Calculated properties

Li3PdPu2Se6 (C2/m) was studied in r2SCAN meta-GGA, where its magnetic moment equals 0.0 μB per atom.
Within r2SCAN meta-GGA, MgZn3Zr4 (P4/mmm) is found to have a reflectance (450 nm) of 57 %, a reflectance (550 nm) of 58 %, a reflectance (633 nm) of 56 % and a reflectance (650 nm) of 55 %.
La4N2SeTe2 (C2/m) (temperature: 600 K) was studied in r²SCAN+rVV10, where its median speed (heat carriers along the best direction) equals 1.5 km/s and its median lifetime (heat carriers along the best direction) equals 3.9 ps.
AuSSc4Se2 (P2/m) was studied in r2SCAN meta-GGA, where its states at the Fermi level per eV per atom of its element (Au 5d) equals 0.068, its states at the Fermi level per eV per atom of its element (Sc 3d) equals 0.92, its states at the Fermi level per eV per atom of its element (Se 4p) equals 0.089 and its states at the Fermi level per eV per atom of its element (S 3p) equals 0.042.